At the PET-OMAD-S (machine-learned potential) level, AlB2 (space group P6/mmm) shows a minimum optical phonon frequency ω_min at the Γ point (imaginary modes negative) of 291.2 cm⁻¹, an isotropically averaged linear thermal expansion coefficient (TEC) at room temperature of 11.73 ppm/°C, a CTE perpendicular to c at room temperature of 7.984 ppm/°C, a linear thermal expansion coefficient parallel to the c axis at room temperature of 19.21 ppm/°C, a Grüneisen coefficient at a temperature of 300 K of 2.021 and a C_p at room temperature of 48.78 J/(mol K). When it is measured, the heat capacity is 43.64 J/(mol K) (298.15 K).
At the r2SCAN level, AlAg3 (space group P-6m2) shows a minimum optical phonon frequency ω_min at the Γ point (imaginary modes negative) of 59.91 cm⁻¹, an isotropically averaged linear thermal expansion coefficient (TEC) at room temperature of 18.20 ppm/°C, a CTE perpendicular to c at room temperature of 19.78 ppm/°C, a linear thermal expansion coefficient parallel to the c axis at room temperature of 15.05 ppm/°C, a Grüneisen coefficient at a temperature of 300 K of 2.425 and a C_p at room temperature of 100.08 J/(mol K). Experiment gives AlAg3 (P4332) a heat capacity of 101 J/(mol K) (298 K). Experiment gives AlAg3 (cubic) a linear thermal expansion coefficient of 21.1 10⁻⁶/K (298 K).